Computed values

SOGGA predicts that Zn2MgO3 [P31m] has a volume of 11.8 Å^3/atom. GGA-PBEsol predicts that HfCuGe [P63/mmc] has a volume of 15.5 Å^3/atom. GGA-PBEsol predicts that Ti4AsSbBi2 [P2/m] has a volume of 20.8 Å^3/atom. r²SCAN predicts that VCr2Si [P42/mmc] has a volume of 11.7 Å^3/atom. BLYP predicts that AuNiNb6 [Pm-3] has a volume of 18.0 Å^3/atom. r2SCAN+U gives NiCu2O2 [C2/c] a volume of 12.5 Å^3/atom. HSE predicts that CuYBaS3 [Cmcm] has a volume of 23.2 Å^3/atom. GGA-PBEsol predicts that ZrHfCO [P4/mmm] has a volume of 12.0 Å^3/atom.